We ran PBEsol + spin-orbit coupling on ZrSnTe in P4/nmm and found that its Drude plasma frequency is 2.1 eV, its root-mean-square Fermi velocity is 0.43 ×10⁶ m/s, its density of states at the Fermi level for both spins is 0.22 per eV per atom, its λ_ep is 0.14, its transport EPC parameter is 0.16 and its λ_tr-weighted median phonon energy is 16 meV.
We ran PBEsol + spin-orbit coupling on monoclinic zirconium tritelluride in No. 11 and found that its Drude plasma frequency is 3.7 eV, its root-mean-square Fermi velocity is 0.72 ×10⁶ m/s, its ω_log is 11 meV, its root-mean-square phonon energy ħω_2 weighted by electron–phonon coupling is 14 meV, its product λ⟨ω²⟩ of electron-phonon coupling strength and mean-square phonon energy is 69 meV² and its phonon energy ħω where cumulative λ(ω) reaches λ/2 is 11 meV.